DFT results

crystal  space group  case  theory  remark  result
Mn3AlB4  Pmmm  -1% biaxial strain in the (001) plane  DFT (PBEsol)  -  E_strain 3.029 meV atom⁻¹; avg. in-plane stress (+ = tension) -5.804 GPa
MgCdPd3Si  R3m  -0.8% uniaxial strain along [1-100]  MACE-MPA-0 (machine-learned potential)  -  E_strain 0.442 meV atom⁻¹; σ_uniaxial (tensile > 0) -1.074 GPa
HfPtGe  Pnma  +1% biaxial strain in the (010) plane  HSE12s  -  E_strain 3.101 meV atom⁻¹; avg. in-plane stress (+ = tension) 2.939 GPa
PtS2  P63mc  +1.6% biaxial strain in the (0001) plane  DFT-LDA  -  E_strain 6.393 meV atom⁻¹; avg. in-plane stress (+ = tension) 3.574 GPa
K3F2Br  Immm  +3% uniaxial strain along [100]  SevenNet-0 (machine-learned potential)  -  E_strain 1.733 meV atom⁻¹; σ_uniaxial (tensile > 0) 0.632 GPa
Bi2O2Se  I4/mmm  +1.5% uniaxial strain along [100], other dimensions held  DFT (PBEsol)  -  E_strain 2.046 meV atom⁻¹; σ_uniaxial (tensile > 0) 2.379 GPa
Pb2SeTe  R-3m  -3% biaxial strain in the (0001) plane  HISS+SOC  -  E_strain 10.94 meV atom⁻¹; avg. in-plane stress (+ = tension) -1.785 GPa
SrBi2S6  P-31m  +2% uniaxial strain along [1-100]  mBEEF  -  E_strain 1.291 meV atom⁻¹; σ_uniaxial (tensile > 0) 0.725 GPa
gamma-Si3N4  Fd-3m  +3% biaxial strain in the (111) plane  MACE-MPA-0 (machine-learned potential)  -  E_strain 38.89 meV atom⁻¹; avg. in-plane stress (+ = tension) 22.68 GPa
phenacite-type Ge3N4  -  +2.4% shear strain between [1-100] and [11-20]  MACE-MPA-0+D3(BJ) (machine-learned potential)  -  E_strain 0.956 meV atom⁻¹; τ_shear 1.132 GPa
akimotoite (MgSiO3)  -  +4.5% uniaxial strain along [0001]  DFT (PBEsol)  -  E_strain 16.86 meV atom⁻¹; σ_uniaxial (tensile > 0) 13.66 GPa
InGaNAs  R3m  -1% biaxial strain in the (0001) plane  r2SCAN meta-GGA  -  E_strain 2.104 meV atom⁻¹; avg. in-plane stress (+ = tension) -1.818 GPa
Cu4Sb4Se3STe4  Pm  -1% biaxial strain in the (001) plane  rev-vdW-DF2  -  E_strain 1.653 meV atom⁻¹; avg. in-plane stress (+ = tension) -0.999 GPa
Ga6AlAsSb6  Imm2  -0.5% uniaxial strain along [100]  DFT (PBEsol)  -  E_strain 0.187 meV atom⁻¹; σ_uniaxial (tensile > 0) -0.433 GPa
In4AlPAs4  Imm2  +2% uniaxial strain along [100]  r2SCAN+D4  -  E_strain 2.820 meV atom⁻¹; σ_uniaxial (tensile > 0) 1.696 GPa
LaLi3Al2  P6/mmm  +1% uniaxial strain along [11-20]  SOGGA  -  E_strain -0.787 meV atom⁻¹; σ_uniaxial (tensile > 0) -1.151 GPa
CaB2F8  P-3m1  +1.6% biaxial strain in the (0001) plane, other dimensions held  rev-vdW-DF2  -  E_strain 0.833 meV atom⁻¹; avg. in-plane stress (+ = tension) 1.535 GPa
CrCoPt6  P4mm  +2% biaxial strain in the (001) plane  PET-OMat-S (machine-learned potential)  -  E_strain 7.713 meV atom⁻¹; avg. in-plane stress (+ = tension) 4.074 GPa
Ga3AlN3Sb  Cm  +1.2% biaxial strain in the (001) plane  HSE06 hybrid DFT  -  E_strain 2.245 meV atom⁻¹; avg. in-plane stress (+ = tension) 2.056 GPa
ScSbSe  P4/nmm  +4.5% uniaxial strain along [001]  DFT (PBEsol)  doubtful  E_strain 14.44 meV atom⁻¹
B3 AlSb  -  +2.4% biaxial strain in the (110) plane  WC  -  E_strain 11.45 meV atom⁻¹; avg. in-plane stress (+ = tension) 2.530 GPa
chalcopyrite ZnSiN2  -  +1% biaxial strain in the (110) plane  mBEEF  -  E_strain 2.968 meV atom⁻¹; avg. in-plane stress (+ = tension) 4.579 GPa
Ta7Pt6  R-3m  -1% uniaxial strain along [11-20]  MACE-MPA-0 (machine-learned potential)  -  E_strain 1.477 meV atom⁻¹; σ_uniaxial (tensile > 0) -2.887 GPa
KZrF5  Immm  -1% biaxial strain in the (001) plane  DFT-LDA  -  E_strain 1.701 meV atom⁻¹; avg. in-plane stress (+ = tension) -1.546 GPa